Simulation summary

V2Fe in Fmmm
functional: DFT (r2SCAN)
remark: doubtful
unit cell volume: 150.2 Å³
number of atoms in the cell: 12
volume per atom: 12.52 Å³

rhombohedral LaGaO3 in R-3c
functional: DFT (r2SCAN)
conventional cell volume (hexagonal axes): 354.9 Å³
number of atoms in the cell: 30

SnAu2GeTe4 in Fmm2, No. 42
functional: PET-OMat-S (machine-learned potential)
unit cell volume: 1061 Å³
number of formula units Z: 4
volume per atom: 33.15 Å³

monoclinic WNiO4
functional: PBE0
cell volume V: 128.2 Å³
number of atoms in the cell: 12

AlGaO3 in R32, No. 155
functional: DFT (PBE)
unit cell volume (hexagonal axes): 282.9 Å³
number of formula units Z: 6

AgAuPt2 in Pmm2, No. 25
functional: DFT (PBEsol)
unit cell volume (Z = 1): 63.19 Å³
volume per atom: 15.80 Å³

GaY2S in Cmcm, No. 63
functional: hybrid DFT (HSE06)
unit cell volume: 358.7 Å³
number of formula units Z: 4
volume per atom: 22.42 Å³

Ta2Si4CGe5 in P3m1, No. 156
functional: DFT (r2SCAN)
remark: doubtful: it relaxed to a cell whose proportions differ from the given one's by over 8%
cell volume: 211.9 Å³
number of formula units Z: 1

Sr4GeTe2 in Pbam
functional: r2SCAN+rVV10
volume of the conventional unit cell: 534.1 Å³
number of formula units Z: 2
volume per atom: 38.15 Å³

PdPtSi in F-43m, No. 216
functional: DFT (PBEsol)
cell volume: 181.8 Å³
number of atoms in the cell: 12

Al14Ba12O33 in P1, No. 1
functional: DFT (r2SCAN)
unit cell volume: 1027 Å³
number of atoms in the cell: 59

Ga2Ru8Ta5Zr in P2/m, No. 10
functional: DFT (r2SCAN)
unit-cell volume (16 atoms): 244.8 Å³

RuMoV2 in P4/mmm, No. 123
functional: r2SCAN+SOC
volume of the conventional unit cell (Z = 1): 55.08 Å³

Y2Ag2Al3 in C2/m
functional: DFT (r2SCAN)
cell volume V (14 atoms): 286.9 Å³

NiRuMo2 in I4/mmm, No. 139
functional: DFT (r2SCAN)
unit cell volume: 109.9 Å³
number of formula units Z: 2

Mn3Fe2RuNi3Ga3 in Imm2
functional: PET-OMat-S (machine-learned potential)
unit cell volume: 294.1 Å³
number of atoms in the cell: 24
volume per atom: 12.25 Å³